DFT (PBEsol) gives tetragonal La2Co2GeSi (No. 99) a unit cell volume of 116.7 Å³ and a number of formula units Z of 1.
r2SCAN+rVV10 gives tetragonal Na2Li2Cu4S5 (No. 119) a cell volume V (Z = 2) of 428.0 Å³.
r2SCAN+rVV10 predicts that trigonal InGa3Sb17 (No. 156) has a cell volume V (21 atoms) of 626.4 Å³ and a volume per atom of 29.83 Å³.
EAM (force field) gives L12 Pt3Pb a unit-cell volume of 75.13 Å³, a number of atoms in the cell of 4 and a volume per atom of 18.78 Å³.
PET-MAD-S 1.6 (machine-learned potential) gives Zn2Si (Fm-3m) a cell volume of 202.5 Å³ and a number of formula units Z of 4.
LAK gives orthorhombic BaPbSn2O6 (No. 25) a conventional cell volume of 142.2 Å³ and a number of formula units Z of 1.
BEEF-vdW gives TeOSe (P21/m) (remark: doubtful: it relaxed to a cell whose proportions differ from the given one's by over 8%) a unit cell volume of 149.2 Å³ and a number of atoms in the cell of 6.
DFT (PBEsol) gives monoclinic Ca5As5P3 (No. 8) a cell volume V (26 atoms) of 609.7 Å³ and a volume per atom of 23.45 Å³.
PET-MAD-S 1.6 (machine-learned potential) gives Cd3ZnTe4 (Pmm2) a conventional cell volume (8 atoms) of 267.2 Å³ and a volume per atom of 33.40 Å³.
MACE-MPA-0 (machine-learned potential) predicts that LiYHf2O6 (P4/mmm) has a unit cell volume of 134.5 Å³ and a number of atoms in the cell of 10.
DFT (r2SCAN) gives W (Im-3m) a volume of the conventional unit cell of 31.92 Å³ and a number of atoms in the cell of 2.
DFT (r2SCAN) predicts that tetragonal ErCr4Ga4Al4 (No. 139) has a unit cell volume (Z = 2) of 413.1 Å³ and a volume per atom of 15.89 Å³.
PBE+D3(BJ) predicts that monoclinic CuSbCl4 (No. 12) has a cell volume of 293.9 Å³ and a number of formula units Z of 2.
r2SCANh gives monoclinic YZn16Hf7O32 (No. 12) a volume of the conventional unit cell of 1437 Å³ and a number of formula units Z of 2.
DFT (PBEsol) predicts that orthorhombic ordered HgS0.75Te0.25 (No. 38) has a volume of the conventional unit cell of 440.6 Å³, a number of atoms in the cell of 16 and a volume per atom of 27.53 Å³.
PBE0 gives tetragonal Zr15WO32 (No. 121) a unit-cell volume (Z = 2) of 1063 Å³ and a volume per atom of 11.07 Å³.